First-principles data

compound  symmetry  method  result
orthorhombic ScGaS$_3$  Pnma  r²SCAN  absolute value of eQV_zz/h at the gallium nucleus 5.94 MHz; max. NQR freq. (Ga) 3.34 MHz
tetragonal PdCuAu$_2$  P4/mmm  r²SCAN  absolute value of eQV_zz/h at the copper nucleus 2.08 MHz; max. NQR freq. (Cu) 1.04 MHz
monoclinic NaScCr$_2$O$_8$·2H$_2$O  C2/c  r²SCAN  absolute value of eQV_zz/h at the scandium nucleus 2.82 MHz; max. NQR freq. (Sc) 0.585 MHz; V$_{zz}$ at the Cr nucleus 0.94 ×10²¹ V/m²; chromium electric field gradient (EFG) asymmetry parameter 0.88; absolute value of eQV_zz/h at the chromium nucleus 3.39 MHz; max. NQR freq. (Cr) 1.90 MHz
monoclinic NaLaCoWO$_6$  P2$_1$  r2SCAN+U  absolute value of eQV_zz/h at the lanthanum nucleus 54.0 MHz; max. NQR freq. (La) 11.6 MHz; V$_{zz}$ at the Co nucleus 9.92 ×10²¹ V/m²; cobalt electric field gradient (EFG) asymmetry parameter 0.12; absolute value of eQV_zz/h at the cobalt nucleus 101 MHz; max. NQR freq. (Co) 21.6 MHz
orthorhombic MoNi  Cmcm  r²SCAN  absolute value of eQV_zz/h at the nickel nucleus 2.46 MHz; max. NQR freq. (Ni) 1.27 MHz
orthorhombic Sr$_2$NiH$_6$  Cmce  r²SCAN  absolute value of eQV_zz/h at the nickel nucleus 11.0 MHz; max. NQR freq. (Ni) 5.55 MHz
K2UOSe3  Immm  r2SCAN+rVV10  absolute value of eQV_zz/h at the oxygen nucleus 1.10 MHz; max. NQR freq. (O) 0.292 MHz
SmSI-type hafnium chloronitride  -  r2SCAN+rVV10  absolute value of eQV_zz/h at the nitrogen nucleus 0.331 MHz; max. NQR freq. (N) 0.248 MHz; V$_{zz}$ at the Cl nucleus 1.16 ×10²¹ V/m²; chlorine electric field gradient (EFG) asymmetry parameter 0.00; absolute value of eQV_zz/h at the chlorine nucleus 2.30 MHz; max. NQR freq. (Cl) 1.15 MHz
tetragonal Sr$_2$Zn$_3$InAl$_4$  P$\bar{4}$m2  r²SCAN  absolute value of eQV_zz/h at the indium nucleus 164 MHz; max. NQR freq. (In) 27.3 MHz
rhombohedral Mg$_4$ScNb$_3$N$_8$  R$\bar{3}$m  r²SCAN  absolute value of eQV_zz/h at the niobium nucleus 22.8 MHz; max. NQR freq. (Nb) 3.71 MHz
orthorhombic BaGa$_2$Te$_2$S$_2$  Cccm  r2SCAN+rVV10  absolute value of eQV_zz/h at the sulfur nucleus 15.9 MHz; max. NQR freq. (S) 8.22 MHz
painite (CaAl$_9$ZrO$_{15}$(BO$_3$))  -  r²SCAN  absolute value of eQV_zz/h at the zirconium nucleus 43.4 MHz; max. NQR freq. (Zr) 13.0 MHz; V$_{zz}$ at the B nucleus 2.87 ×10²¹ V/m²; boron electric field gradient (EFG) asymmetry parameter 0.00; absolute value of eQV_zz/h at the boron nucleus 2.82 MHz; max. NQR freq. (B) 1.41 MHz
hexagonal CsSb$_4$O$_6$Br  P6/mmm  r2SCAN+rVV10  absolute value of eQV_zz/h at the antimony nucleus 412 MHz; max. NQR freq. (Sb) 124 MHz; V$_{zz}$ at the O nucleus 7.79 ×10²¹ V/m²; oxygen electric field gradient (EFG) asymmetry parameter 0.79; absolute value of eQV_zz/h at the oxygen nucleus 4.82 MHz; max. NQR freq. (O) 1.32 MHz
tetragonal MgMn$_2$Pt$_3$  P4/mmm  r²SCAN  absolute value of eQV_zz/h at the manganese nucleus 17.5 MHz; max. NQR freq. (Mn) 5.24 MHz
MgMnTiS4  Imma  r²SCAN  absolute value of eQV_zz/h at the manganese nucleus 20.3 MHz; max. NQR freq. (Mn) 5.98 MHz; V$_{zz}$ at the Ti nucleus 1.19 ×10²¹ V/m²; titanium electric field gradient (EFG) asymmetry parameter 0.60; absolute value of eQV_zz/h at the titanium nucleus 7.08 MHz; max. NQR freq. (Ti) 1.46 MHz
rhombohedral Sr$_2$Ca$_2$Ag$_{15}$  R$\bar{3}$m  r²SCAN  absolute value of eQV_zz/h at the calcium nucleus 3.88 MHz; max. NQR freq. (Ca) 0.831 MHz
hexagonal Zr$_3$Co$_2$PtAl$_3$  P$\bar{6}$2m  r²SCAN  absolute value of eQV_zz/h at the cobalt nucleus 99.7 MHz; max. NQR freq. (Co) 21.4 MHz; V$_{zz}$ at the Al nucleus 1.26 ×10²¹ V/m²; aluminum electric field gradient (EFG) asymmetry parameter 0.12; absolute value of eQV_zz/h at the aluminum nucleus 4.46 MHz; max. NQR freq. (Al) 1.33 MHz
Zn9GaAl2  P4/mmm  r²SCAN  absolute value of eQV_zz/h at the aluminum nucleus 0.436 MHz; max. NQR freq. (Al) 0.131 MHz
orthorhombic TiNiRuZn  Pmmm  r²SCAN  absolute value of eQV_zz/h at the nickel nucleus 11.0 MHz; max. NQR freq. (Ni) 6.23 MHz; V$_{zz}$ at the Ru nucleus -10.0 ×10²¹ V/m²; ruthenium electric field gradient (EFG) asymmetry parameter 0.70; absolute value of eQV_zz/h at the ruthenium nucleus 111 MHz; max. NQR freq. (Ru) 31.0 MHz
CaLaFeTaO6  Pc  r2SCAN+U  absolute value of eQV_zz/h at the tantalum nucleus 387 MHz; max. NQR freq. (Ta) 75.0 MHz
monoclinic CoMnSe$_4$  P2/m  r2SCAN+rVV10  absolute value of eQV_zz/h at the manganese nucleus 4.99 MHz; max. NQR freq. (Mn) 1.36 MHz
EuMgPd  Pnma  r²SCAN  absolute value of eQV_zz/h at the magnesium nucleus 0.976 MHz; max. NQR freq. (Mg) 0.284 MHz; V$_{zz}$ at the Pd nucleus -6.19 ×10²¹ V/m²; palladium electric field gradient (EFG) asymmetry parameter 0.59; absolute value of eQV_zz/h at the palladium nucleus 98.8 MHz; max. NQR freq. (Pd) 28.0 MHz
NaLaMgPoO6  P21/m  r²SCAN  absolute value of eQV_zz/h at the lanthanum nucleus 64.0 MHz; max. NQR freq. (La) 13.6 MHz; V$_{zz}$ at the Mg nucleus -0.198 ×10²¹ V/m²; magnesium electric field gradient (EFG) asymmetry parameter 0.44; absolute value of eQV_zz/h at the magnesium nucleus 0.952 MHz; max. NQR freq. (Mg) 0.276 MHz
rhombohedral Li$_7$N$_2$H  R$\bar{3}$m  r²SCAN  absolute value of eQV_zz/h at the hydrogen nucleus 0.0051 MHz; max. NQR freq. (H) 0.0039 MHz